Calculated properties

P1̄ Ca₂V₂O₇(001)/R3m MoS₂(0001)
functional: r2SCAN+rVV10
work of separation: 0.36 J/m²
shortest distance across: 2.83 Å
interface dipole: 0.14 eV

TlSrBa₂O [P4/mmm, No. 123]
functional: DFT-HSE06
bulk modulus: 33 GPa

AgTlNa₂Cl₆ [R3, No. 146]
functional: r2SCAN+rVV10
electron density of states mass: 0.62 m_e
effective density of conduction states at 300 K: 1.2e+19 per cm³
distance to the next conduction band: 4.19 eV
hole mass: 2.2 m_e
hole density of states mass: 6.6 m_e
effective density of valence states at 300 K: 4.3e+20 per cm³

KAsO₃ [P1̄, No. 2]
functional: DFT-r2SCAN
formation energy: -1.66 eV per atom

amorphous As33Se43S24
functional: r2SCAN+rVV10
remark: a learned potential made the glass
harmonic heat capacity (500 K): 0.366 J/(g K)
harmonic heat capacity (600 K): 0.369 J/(g K)

GaHf₄C₂S [P6̄m2, No. 187]
functional: DFT-r2SCAN
bulk modulus: 163 GPa

Pt₄NiMn₃ [Cmmm, No. 65]
functional: DFT-r2SCAN
site moments (Ni): 0.89 μB

Ta2C [Pbcn]
functional: DFT-r2SCAN
plasma frequency: 2.80 eV
rms Fermi velocity: 3.90 ×10⁵ m/s
resistivity times mean free path: 26.0 ×10⁻¹⁶ Ω m²
lowest plasma frequency: 2.43 eV
highest plasma frequency: 3.07 eV
resistivity times mean free path along best axis: 23.5 ×10⁻¹⁶ Ω m²

P63/mmc C(0001) on Pm-3m Ca3PN(110)
functional: r2SCAN+rVV10 with HSE06 band edges
remark: this method failed a lab check: a barrier's change between two metals on one substrate
electron barrier: 1.63 eV
hole barrier: -0.0104 eV

Ta2WMoC2 [Pm]
functional: PBEsol+DMFT
largest lasting moment of a d shell in the paramagnet: 0.076 μB
largest instantaneous moment of a d shell: 1.747 μB
mass enhancement of the quasiparticles: 1.036

Y4GeBiTe2 [P2/m]
functional: r2SCAN+rVV10
mean Bader basin volume (Y): 17.0 Å³
mean Bader basin volume (Ge): 36.9 Å³
mean Bader basin volume (Bi): 42.1 Å³
mean Bader basin volume (Te): 41.8 Å³

LaGeS₃ [P2₁/c, No. 14], hole-type charge carriers
functional: HSE06 with spin–orbit coupling
Seebeck coefficient at 600 K (doping 1e+18 per cm³): 608 μV/K
Seebeck coefficient at 600 K (doping 1e+19 per cm³): 411 μV/K
Seebeck coefficient at 600 K (doping 1e+20 per cm³): 221 μV/K
Seebeck coefficient at 600 K (doping 1e+21 per cm³): 78 μV/K

PtRhSr₆ [P3̄1c, No. 163]
functional: DFT-r2SCAN
absorption of a small sphere in water (400 to 700 nm): 44 μm²/μm³
absorption of a small sphere in water (700 to 1350 nm): 8.9 μm²/μm³

ordered Ba₀.₅Ca₀.₅Ge₂ [Immm, No. 71]
functional: DFT-r2SCAN
formation energy: -0.47 eV per atom

Cu₃POSe₃ [Cm, No. 8]
functional: DFT-r2SCAN
remark: signs depend on the cell's orientation
electrons' part of the Pockels coefficient (r31): -5.25 pm/V
electrons' part of the Pockels coefficient (r53): -5.58 pm/V
electrons' part of the Pockels coefficient (r11): -3.57 pm/V
electrons' part of the Pockels coefficient (r23): -1.04 pm/V
electrons' part of the Pockels coefficient (r42): -1.32 pm/V
electrons' part of the Pockels coefficient (r13): -0.78 pm/V

Bi₂TbO₄Br [P4/mmm, No. 123], V_Tb
functional: DD-RSH-CAM
remark: further charges may be stable; 4f levels left out
transition level below conduction band (+3/+2): 2.44 eV
transition level above valence band (+1/0): 1.15 eV
transition level below conduction band (+1/0): 1.69 eV

Y6BiAs2P3 [C2/m]
functional: DFT-r2SCAN
remark: metallic, and in good metals electrons carry most of the heat
bulk over shear modulus: 1.48
longitudinal sound speed: 5.27 km/s
transverse sound speed: 3.14 km/s
mean sound speed: 3.48 km/s
Debye temperature: 355 K
minimum lattice thermal conductivity: 0.76 W/(m K)

Bi₄Sc₅Se [I4/mmm, No. 139]
functional: DFT-r2SCAN
lattice constant a: 4.190 Å
lattice constant c: 29.51 Å
density: 7.306 g/cm³
mean distance to the nearest neighbour: 2.885 Å

KTaSb2O6 [Pa-3], gap: G0W0, wavelength: 193, period: 100, width: 30, height: 150
functional: r2SCAN with the gap of G0W0@r2SCAN, with independent particles
film's refractive index n at 193 nm: 2.51
film's extinction coefficient k at 193 nm: 0.97

PtZn2 [Cmcm]
functional: DFT-r2SCAN
states at the Fermi level: 0.22 per eV per atom

Ti₂La₂SiO₉ [C2/m, No. 12]
functional: DFT-HSE06
theoretical least direct gap: 4.27 eV
theoretical band gap with spin-orbit coupling: 4.24 eV

amorphous Zr-doped SiO₂ (5 cation % Zr)
functional: r2SCAN+rVV10
remark: a learned potential made the glass
electronic dielectric constant: 2.25
static dielectric constant: 4.23

RuNi₄Y₂Ge₃ [P4̄m2, No. 115]
functional: DFT-r2SCAN
volume: 15.8 Å³ per atom

ordered Ga₀.₄Al₀.₆P₀.₆As₀.₄ [R3m, No. 160], (0001) biaxial strain, ε = -0.5%
functional: r2SCAN+rVV10
energy relative to the unstrained cell: 0.645 meV/atom
mean in-plane stress, positive in tension: -0.982 GPa

Ag₁₀LaBa [Pmmm, No. 47]
functional: DFT-r2SCAN
quadrupole coupling size (La): 42.7 MHz
highest NQR line (La): 9.10 MHz

HfTl₂I₄Cl₂ [C2/m, No. 12]
functional: r2SCAN+rVV10 shifted to the HSE06 gap
onset of direct absorption at 1 per μm: 3.26 eV
theoretical onset above band gap: 0.34 eV
onset of direct absorption at 10 per μm: 3.48 eV
direct absorption at 589 nm: 0.00 per μm
efficiency of an ideal solar cell 0.5 μm thick by direct absorption: 2.9 %

TbCr₃B₄O₁₂ [R32, No. 155]
functional: r2SCAN+U
net moment without 4f moments: 9 μB per formula unit
magnetisation without 4f moments: 0.54 T

K₂C₃O₃N₃H [Cmcm, No. 63]
functional: DFT-r2SCAN
electron density of states mass: 6.2 m_e
effective density of conduction states at 300 K: 3.8e+20 per cm³
distance to the next conduction band: 0.22 eV
hole mass: 9.5 m_e
hole density of states mass: 11 m_e
effective density of valence states at 300 K: 9.8e+20 per cm³

Li₂TeF₆ [P3̄1m, No. 162]
functional: SevenNet-l3i5+D3(BJ) (machine-learned potential)
volume: 11.7 Å³ per atom

V₃FeO₈ [C2, No. 5]
functional: DFT-HSE06
theoretical least direct gap: 1.45 eV

GaNaH₃BP₂O₁₀ [C2/c, No. 15]
functional: DFT-r2SCAN
electrons per atom (filled shells, Ga 4s): 0.5
band centre from the valence band top (filled shells, Ga 4s): -7.00 eV
electrons per atom (filled shells, Ga 4p): 0.8
band centre from the valence band top (filled shells, Ga 4p): -4.73 eV
electrons per atom (filled shells, H 1s): 0.4
band centre from the valence band top (filled shells, H 1s): -6.67 eV

Ca3In2Sn [Cmmm]
functional: DFT-r2SCAN
colour CIELAB (L*): 82
colour CIELAB (a*): 6
colour CIELAB (b*): 7
colour CIELAB (C*): 9